Computed values

ceria (CeO2) [Fm-3m], +1% biaxial strain in the (111) plane / r2SCAN / lowest q = 0 optical phonon frequency ν$_{opt}$ (minus sign if imaginary) 260.7 cm⁻¹ / average lattice thermal conductivity at 300 K 12.78 W/(m K) / lattice thermal conductivity perpendicular to the c axis at 300 K 12.41 W/(m K) / lattice thermal conductivity parallel to c (300 K) 13.51 W/(m K) / orientation-averaged phonon thermal conductivity at 300 K for isotopically pure material 12.79 W/(m K); vs experiment: unstrained CeO2 (Fm-3m): thermal conductivity = 12.1 W/(m K) (typical insulator ceramic), thermal conductivity = 11.5 W/(m K) (ceramic, 310.9 K, bulk density 6.20 g/cm3); unstrained CeO2 (fluorite, Fm-3m): thermal conductivity = 12 W/(m K)
CaF$_{12}$Mn$_{3}$Tl$_{4}$ [Im$\bar{3}$m, no. 229] / r2SCAN+U / Tl 6s electron count per atom (filled states) 1.9 / thallium 6s band centre (filled states only, valence band top at zero) -3.58 eV / Tl 6p electron count per atom (filled states) 0.4 / thallium 6p band centre (filled states only, valence band top at zero) -4.42 eV / Mn 3d electron count per atom (filled states) 5.1 / manganese 3d band centre (filled states only, valence band top at zero) -1.69 eV
Al$_{2}$ScZr [Pmmm, no. 47] / r2SCAN / d ln M/d ln V 2.95 / bulk modulus B 92.2 GPa
zinc-blende MnS / vdW-DF-cx / zone-centre transverse optical phonon frequency 300 cm⁻¹
YRu3B2 [P6/mmm] / r2SCAN / shear modulus 112 GPa / modulus of elasticity in tension 290 GPa
La2Ag2O2TeS [P4mm] / r2SCAN / optical dielectric constant 6.87 / phonon contribution to the static permittivity 15.8 / n 2.62 / birefringence Δn 0.077 / reflectance in the transparent region below the gap 0.200 / electronic polarisability 26.0 Å³ per formula unit
Au$_{3}$GeSr$_{2}$ [Pmm2, no. 25] / r2SCAN / absorptive part of the interband relative permittivity at 3 eV 6.0 / absorptive part of the interband relative permittivity at 5 eV 5.1
Ba$_{3}$Br$_{2}$Sn [Immm, no. 71] / HSE06 / computed band gap in the presence of spin-orbit coupling 0.00 eV
Mn$_{4}$NbPt [F$\bar{4}$3m, no. 216] / r2SCAN / average QTAIM charge of Nb 1.07 e / average QTAIM charge of Mn 0.07 e / average QTAIM charge of Pt -1.35 e
CuP$_{3}$Si$_{2}$ [Imm2, no. 44], (010) face, outermost layer SiP, subsurface CuP / r2SCAN / direction-averaged surface stress (tensile positive) 2.9 N/m
Al$_{2}$CaCu [Cmcm, no. 63] / r2SCAN / worst-axis resistivity scaling figure of merit ρ$_{0}$ × λ 18.9 ×10⁻¹⁶ Ω m²
Li2PtO3 [C2/m], +0.75% uniaxial strain along [100] / PET-OMAD-S (machine-learned potential) / strain energy per atom 0.222 meV/atom / uniaxial stress (+ tensile, − compressive) 1.030 GPa
CsGeP [P3m1, no. 156] / PET-OMat-S+D3(BJ) (machine-learned potential) / C44 23.36 GPa / Poisson's ratio from the Hill-averaged bulk and shear moduli 0.240 / isotropic aggregate V$_{P}$ 3.597 km/s / speed of sound (shear waves, polycrystal) 2.103 km/s / Debye temperature derived from elastic moduli 227.3 K
CaLiMgN$_{3}$Si [C2/m, no. 12], temp. 600 K / r2SCAN / 50% thermal conductivity accumulation frequency at 100 nm grain size 131 cm⁻¹ / 90% thermal conductivity accumulation frequency at 100 nm grain size 479 cm⁻¹
Se [P-1], at 1 GPa / TM / E$_{onset}$ (α = 10 μm⁻¹) 1.482 eV / reflectivity at 589 nm 38.40 % / refractive index at 589 nm 3.638 / k (589 nm) 1.453 / refractive index at 193 nm 1.787 / k (193 nm) 1.279; vs experiment: Se (amorphous) at ambient pressure: refractive index = 2.5
NiSn [Pmmn, no. 59] / HSE06 (remark: without LO-TO splitting) / maximum zone-center phonon frequency (no LO-TO splitting) 230 cm⁻¹
CsGeSe$_{2}$ [C2/m, no. 12], (010) face / r2SCAN+rVV10 / surface formation energy 0.30 J m-2
AgAuP$_{3}$ [C2/m, no. 12], temp. 300 K / r2SCAN / lattice contribution to the thermal conductivity parallel to a 3.7 W/(m K) / κ$_{lat}$ (b axis) 1.8 W/(m K) / LTC along the c-axis 3.1 W/(m K)
Ge$_{5}$V$_{2}$Zr$_{4}$ [Ibam, no. 72] / PET-OMat-S (machine-learned potential) / enthalpy of formation -0.70 eV/atom
Be$_{3}$MgS$_{3}$Se [P3m1, no. 156] / B3LYP / atomic volume 17.4 Å^3/atom
AlCu$_{3}$LaO$_{12}$Tc$_{3}$ [R$\bar{3}$, no. 148] / r2SCAN+U / atomic volume 10.4 Å^3/atom
Co–Ni–B amorphous alloy (53 at.% Co, 24 at.% Ni and 23 at.% B) / r2SCAN (remark: a learned potential made the glass) / density 8.286 g/cc / average coordination number 12.1 / average bond distance 2.381 Å / per-atom formation energy 0.0115 eV/atom
CmRhIr [Imma, no. 74] / r2SCAN / enthalpy of formation -0.74 eV/atom
LaSc2Ag2Sn2 [R-3m] / r2SCAN / ħω_p (intraband, unscreened) 2.50 eV / unscreened plasma energy (minimum over polarisation directions) 2.37 eV / position of the lowest plasmon resonance 12.52 eV / absorptance averaged over the solar spectrum in the opaque limit 53 % / T$_{lum}$ (film thickness 10 nm) 24 % / spectral width of the indefinite-permittivity range 0.00 eV
Bi$_{2}$GeTe$_{4}$ [R$\bar{3}$m, no. 166], electron carriers / r2SCAN with spin–orbit coupling (remark: The undoped crystal's own electrons and holes change the coefficient by 10 μV/K or more up to 10¹⁸ per cm³ at 300 K, up to 10¹⁹ at 600 K and up to 10²⁰ at 900 K, and the second set's often at heavier doping and lower temperature too. Those values, of which some even have their sign reversed, hang on the gap, and on giving electrons and holes the same relaxation time. r2SCAN usually makes a gap too narrow. HSE06 gives these bands a gap of 0.07 eV) / (PF/τ)_max (300 K, abs(S) ≥ 100 μV/K) 2.8 ×10¹⁰ W/(m K² s) / (PF/τ)_max (600 K, abs(S) ≥ 100 μV/K) 7.3 ×10¹⁰ W/(m K² s)
YbVO4 [I41/amd], at 300 K / r2SCAN / 50% thermal conductivity accumulation frequency 65 cm⁻¹ / 90% thermal conductivity accumulation frequency 230 cm⁻¹
Cu2ZnIn2S5 [Cm], interstitial H, in the growth that favours it most / r2SCAN with HSE06 band edges / defect formation energy ΔH$_{D}$,q (q = +1, E$_{F}$ = E$_{V}$) 0.77 eV / defect formation energy ΔH$_{D}$,q (q = -1, E$_{F}$ = E$_{V}$) 2.65 eV
Cu$_{2}$Ir$_{7}$La$_{3}$ [R$\bar{3}$m, no. 166] / r2SCAN / real dielectric function ε$_{1}$(633 nm) -9.3 / dielectric loss factor ε″ at 633 nm wavelength 28
CuF$_{4}$Pt [Immm, no. 71], under uniaxial strain of +3% in the [100] direction, other dimensions fixed / PBEsol+DMFT / maximum long-time d-shell magnetic moment in the paramagnetic phase 0.965 μ_B / max. d-shell μ$_{inst}$ 0.994 μ_B
O$_{6}$Sc$_{2}$W [P4$_{2}$/mnm, no. 136], nitrogen dopant on an oxygen site (NO), 8j site at (0.31, 0.31, 0.35), most favorable growth conditions for the defect / r2SCAN with HSE06 band edges / defect formation energy at mid-gap 2.43 eV
Rb2HfW3O12 [R-3m] / r2SCAN / E$_{coh}$ (SOC) 6.17 eV/atom
VPt [P4/mmm] / r2SCAN / lowest q = 0 optical phonon frequency ν$_{opt}$ (minus sign if imaginary) 171.2 cm⁻¹ / mean linear thermal expansivity at 300 K 8.115 ppm/°C / CTE perpendicular to c at 300 K 7.407 ppm/°C / linear expansion coefficient α$_{∥c}$ at 300 K 9.532 ppm/°C / average Grüneisen parameter at 300 K 2.292